Simulation summary

compound & space group & method & result \\
\hline
Cu2PdAuO4 & Pnnm & DFT-r2SCAN & volume of the conventional unit cell 194.6 Å³; number of atoms in the cell 16; volume per atom 12.16 Å³ \\
Bi$_2$BaO$_4$ & C2/m & DFT-r2SCAN & conventional cell volume 602.6 Å³; number of atoms in the cell 28 \\
Al$_2$Bi$_3$ScO$_9$ & C2/m & MACE-MPA-0 (machine-learned potential) & unit cell volume (Z = 2) 365.0 Å³ \\
W$_3$Ti & C2/m & PET-OMat-S (machine-learned potential) & cell volume 257.7 Å³; number of formula units Z 4; volume per atom 16.11 Å³ \\
Hf3TeSe2H3I3 & Cm & SevenNet-l3i5+D3(BJ) (machine-learned potential) & conventional cell volume (Z = 2) 483.8 Å³ \\
In$_5$B$_2$N$_7$ & R3m & DFT-r2SCAN & cell volume (hexagonal axes, Z = 3) 543.2 Å³; volume per atom 12.93 Å³ \\
2H-tungsten diselenide & - & r2SCAN+D3(BJ) & unit cell volume (6 atoms) 123.1 Å³ \\
ScW2N5 & P21/c & DFT-r2SCAN & volume of the unit cell (Z = 4) 411.8 Å³ \\
AlV4S8 & R3m & DFT-r2SCAN & unit cell volume (hexagonal axes) 684.5 Å³; number of formula units Z 3 \\
bcc vanadium & - & DFT-PBEsol & unit cell volume (2 atoms) 25.92 Å³; volume per atom 12.96 Å³ \\
EuCo3O6 & C2/m & r2SCAN+U & cell volume (20 atoms) 222.6 Å³ \\
rock-salt MgS & Fm-3m & DFT-HSE06 & cell volume V 140.1 Å³; number of atoms in the cell 8 \\
L11 CuPt & - & DFT-PBE & cell volume (hexagonal axes) 83.92 Å³; number of atoms in the cell 6 \\
Pd$_2$CoW$_2$Si$_4$ & P3m1 & DFT-HSE06 & unit cell volume (9 atoms) 134.5 Å³ \\
Ta$_3$NbP$_4$ & Pm & DFT-PBEsol & unit cell volume 126.1 Å³; number of formula units Z 1 \\
Li$_4$NCl & R$\bar{3}$m & PET-MAD-S 1.6 (machine-learned potential) & unit cell volume (hexagonal axes, 18 atoms) 226.3 Å³ \\
CoMoP & P2$_1$/m & DFT-r2SCAN & volume of the conventional unit cell 215.5 Å³; number of atoms in the cell 18 \\
K4SSe & P4/mmm & mBEEF & unit-cell volume (6 atoms) 217.2 Å³ \\
Pt$_2$TiS$_2$Se$_4$ & P$\bar{3}$m1 & vdW-DF-cx & conventional cell volume 186.2 Å³; number of formula units Z 1; volume per atom 20.69 Å³ \\
PbCdF$_6$ & R$\bar{3}$ & SevenNet-l3i5 (machine-learned potential) & cell volume (hexagonal axes) 307.5 Å³; number of formula units Z 3; volume per atom 12.81 Å³ \\
NiIrSr$_2$ & R3m & r2SCAN+D3(BJ) & unit-cell volume (hexagonal axes, 12 atoms) 358.0 Å³; volume per atom 29.84 Å³ \\
ScTiCu4 & F-43m & DFT-r2SCAN & cell volume 341.0 Å³; number of atoms in the cell 24 \\
Sr2Zn2TiN4 & P-1 & DFT-r2SCAN & unit cell volume (18 atoms) 274.0 Å³ \\
La$_3$KP$_2$Te$_2$ & R$\bar{3}$m & r2SCAN+rVV10 & volume of the conventional unit cell (hexagonal axes) 777.8 Å³; number of formula units Z 3 \\